Simulation summary

crystal & symmetry & functional & N(E$_F$) [per eV per atom] \\
\hline
VWIrPt & Pmmm & DFT (r2SCAN) & 0.49 \\
Y$_{11}$Mg$_9$Pt$_4$ & Cmmm & DFT (r2SCAN) & 0.86 \\
BaUTe4 & C2/m & r2SCAN+rVV10 & 0.44 \\
ErSi$_2$ & P6/mmm & DFT (r2SCAN) & 0.60 \\
NpRu$_2$Si$_2$ & I4/mmm & DFT (r2SCAN) & 0.50 \\
Ca$_2$Zn$_4$Ge$_3$Si & P-4m2 & DFT (r2SCAN) & 0.19 \\
Sc8C3OSe3 & R-3m & DFT (r2SCAN) & 0.38 \\
Sc$_2$Pt$_5$Au & Pbam & DFT (r2SCAN) & 0.41 \\